First-principles data

1. Nb5As4 [I4/m]: AM05 volume of the conventional unit cell (Z = 2) 330.0 Å³, volume per atom 18.33 Å³
2. As1 B2 N1 [C2/m]: r²SCAN+rVV10 (remark: doubtful: the cells may differ in a second way, such as a distortion that only some of them made, so their differences needn't come from the stated change) unit cell volume 172.8 Å³, number of formula units Z 4, volume per atom 10.80 Å³
3. Co1 Ni3 Si8 [Pm-3m]: r2SCAN cell volume (Z = 1) 153.2 Å³
4. Ba1 Hf1 O6 Pb1 Sr1 [F-43m]: PBEsol volume of the conventional unit cell 585.3 Å³, number of formula units Z 4
5. Al3 Li1 O9 Ti2 [P-3]: PBEsol unit cell volume (30 atoms) 279.3 Å³, volume per atom 9.310 Å³
6. Cd2 Te3 Zn1 [Imm2]: r2SCAN volume of the conventional unit cell (12 atoms) 394.5 Å³
7. Ga2 In1 P3 [P3m1]: GFN1-xTB (tight binding) unit cell volume (12 atoms) 281.4 Å³
8. ordered Sn0.75Si0.25O2 [Immm]: PBEsol unit-cell volume (24 atoms) 264.8 Å³, volume per atom 11.03 Å³
9. Al3 C1 Ca1 N3 O1 Si1 [R3m]: r2SCAN volume of the conventional unit cell (hexagonal axes) 332.7 Å³, number of atoms in the cell 30
10. Fe7 Ge5 O18 [P1]: r²SCAN+U+rVV10 volume of the conventional unit cell (Z = 1) 302.4 Å³
11. copper(I) iodide-IV: rev-vdW-DF2 unit cell volume (hexagonal axes) 317.8 Å³, number of atoms in the cell 12, volume per atom 26.48 Å³
12. Al2 Ca2 Se5 [P-3m1]: HSE06+D3 volume of the unit cell 234.0 Å³, number of formula units Z 1, volume per atom 26.00 Å³
13. O7 Sc1 V1 W1 [P31c]: r2SCAN unit cell volume (Z = 2) 391.0 Å³
14. Ga2 In1 O6 Y1 [R3]: MACE-MPA-0 (machine-learned potential) unit cell volume (hexagonal axes) 351.4 Å³, number of atoms in the cell 30
15. O6 Sn2 Ti1 [P-31c]: MACE-MPA-0 (machine-learned potential) unit cell volume (18 atoms) 211.1 Å³, volume per atom 11.73 Å³
16. Ca2 Eu1 O6 W1 [R3]: r2SCAN unit cell volume (hexagonal axes, 30 atoms) 403.5 Å³
17. pyrite-type manganese ditelluride: PBE+U unit-cell volume 353.2 Å³, number of formula units Z 4
18. Mg3 Se1 Te2 [I-4m2]: LDA unit cell volume 362.2 Å³, number of atoms in the cell 12
19. Cu1 Ga1 Se1 Te1 [Cc]: LDA unit cell volume 372.7 Å³, number of formula units Z 4, volume per atom 23.30 Å³
20. Mn2 P2 Pt1 Ru1 [Pmn21]: PET-OMat-S (machine-learned potential) volume of the conventional unit cell 163.0 Å³, number of formula units Z 2
21. Pb2TiNbO6 [P4/mmm]: SevenNet-0 (machine-learned potential) conventional cell volume (10 atoms) 132.7 Å³
22. SrZnH4 [I41/a]: r2SCAN unit-cell volume (24 atoms) 298.3 Å³
23. Au1 Sc1 Se2 [R-3m]: r²SCAN+rVV10 volume of the conventional unit cell (hexagonal axes) 307.1 Å³, number of formula units Z 3, volume per atom 25.59 Å³
24. Mg1 Pt1 Rh1 Sc1 [F-43m]: r2SCAN unit-cell volume (16 atoms) 256.1 Å³, volume per atom 16.00 Å³